{"formula": "Ga3Fe", "sg": "P42/mnm", "xc": "LAK", "cell volume V [Å³]": 258.6, "number of formula units Z": 4}
{"formula": "anhydrous phase B (Mg14Si5O24)", "xc": "rigid-ion Morse (force field)", "cell volume V [Å³]": 863.6, "number of atoms in the cell": 86, "volume per atom [Å³]": 10.04}
{"formula": "K3Sc2GaO6", "sg": "C2/m", "xc": "r2SCAN meta-GGA", "cell volume V (24 atoms) [Å³]": 315.4}
{"formula": "Mg2CdZnO4", "sg": "P3m1", "xc": "PET-OMat-S (machine-learned potential)", "cell volume V [Å³]": 107.2, "number of formula units Z": 1}
{"formula": "Zr2SiN4", "sg": "P-6m2", "xc": "r2SCAN meta-GGA", "cell volume V [Å³]": 78.82, "number of atoms in the cell": 7}
{"formula": "Zn2PBr", "sg": "I-42d", "xc": "r2SCAN meta-GGA", "cell volume V (16 atoms) [Å³]": 373.9}
{"formula": "MgGe2HfO5", "sg": "P3m1", "xc": "rVV10", "cell volume V [Å³]": 138.0, "number of formula units Z": 1}
{"formula": "Cu2Ni", "sg": "P-3m1", "xc": "HSE06 hybrid DFT", "cell volume V (3 atoms) [Å³]": 34.04}
{"formula": "NiCdS2", "sg": "R3m", "xc": "PET-OMat-S (machine-learned potential)", "cell volume V (hexagonal axes) [Å³]": 245.2, "number of formula units Z": 3}
{"formula": "Al2GaNi4Y", "sg": "R-3m", "xc": "DFT (PBEsol)", "cell volume V (hexagonal axes) [Å³]": 338.7, "number of atoms in the cell": 24}
{"formula": "YMnSi", "sg": "P4/nmm", "xc": "DFT (PBEsol)", "cell volume V (Z = 2) [Å³]": 106.3}
{"formula": "GeSnS2", "sg": "C2/m", "xc": "SOGGA11", "cell volume V [Å³]": 331.0, "number of formula units Z": 4, "volume per atom [Å³]": 20.69}
{"formula": "SiAs2O7", "sg": "P63/m", "xc": "r2SCAN meta-GGA", "cell volume V (20 atoms) [Å³]": 257.6}
{"formula": "MgTaN2", "sg": "I41/amd", "xc": "HSE06 hybrid DFT", "cell volume V [Å³]": 161.3, "number of atoms in the cell": 16}
{"formula": "Ga3Pd4Y2Ge", "sg": "P-4m2", "xc": "r2SCAN meta-GGA", "cell volume V [Å³]": 182.6, "number of atoms in the cell": 10, "volume per atom [Å³]": 18.26}
{"formula": "HfSi3", "sg": "Cmcm", "xc": "r2SCAN meta-GGA", "cell volume V [Å³]": 258.1, "number of formula units Z": 4}
{"formula": "PbSrCs2Cl6", "sg": "P4/mmm", "xc": "DFT (PBE)", "cell volume V (Z = 1) [Å³]": 376.2}
{"formula": "Sr3PtBi3", "sg": "C2/m", "xc": "r2SCAN+rVV10", "cell volume V (Z = 4) [Å³]": 891.2}
{"formula": "Sc3SeTe2", "sg": "Immm", "xc": "HISS+SOC", "cell volume V (Z = 2) [Å³]": 282.7, "volume per atom [Å³]": 23.56}
{"formula": "Al5NiPdSr", "sg": "Imm2", "xc": "r2SCAN meta-GGA", "cell volume V [Å³]": 290.4, "number of atoms in the cell": 16}
{"formula": "Pt3NiTe4", "sg": "Fmmm", "xc": "MACE-MPA-0 (machine-learned potential)", "cell volume V [Å³]": 839.7, "number of atoms in the cell": 32, "volume per atom [Å³]": 26.24}
{"formula": "Sc2GaTe", "sg": "Cmcm", "xc": "r2SCAN meta-GGA", "cell volume V [Å³]": 361.6, "number of formula units Z": 4}
{"formula": "K2PoI6", "sg": "Fm-3m", "xc": "r2SCAN+rVV10", "cell volume V (Z = 4) [Å³]": 1583}
{"formula": "La2O5C", "sg": "C2/c", "xc": "r2SCAN+D4", "cell volume V [Å³]": 1372, "number of formula units Z": 12, "volume per atom [Å³]": 14.29}
{"formula": "SnAl2MgO6", "sg": "P-3m1", "xc": "PBEsol+D3", "cell volume V (10 atoms) [Å³]": 109.3}
{"formula": "MgCd4S2Se3", "sg": "R3m", "xc": "PET-OMAD-S+D3(BJ) (machine-learned potential)", "cell volume V (hexagonal axes) [Å³]": 765.3, "number of atoms in the cell": 30}
{"formula": "Mg2IrIn", "sg": "F-43m", "xc": "r2SCAN meta-GGA", "cell volume V [Å³]": 278.6, "number of formula units Z": 4}
{"formula": "GaScMg", "sg": "P63/mmc", "xc": "DFT (PBEsol)", "cell volume V (6 atoms) [Å³]": 112.7}
{"formula": "NbCu3Se2S2", "sg": "Cmm2", "xc": "r2SCAN meta-GGA", "cell volume V (Z = 2) [Å³]": 346.2}
{"formula": "alpha-Zr", "sg": "P63/mmc", "xc": "PET-OMat-S (machine-learned potential)", "cell volume V [Å³]": 46.80, "number of atoms in the cell": 2}
{"formula": "AuScGe", "sg": "F-43m", "xc": "r2SCAN meta-GGA", "cell volume V (12 atoms) [Å³]": 242.3}
{"formula": "ThFe3MnBi3O12", "sg": "R3", "xc": "r2SCAN meta-GGA", "cell volume V (hexagonal axes, 60 atoms) [Å³]": 755.4}